DFT results

1. anti-Th3P4-type Tb$_4$Bi$_3$: PBEsol, Reuss's bound at 300 K B$_R$ (300 K, PBEsol) 62.6 GPa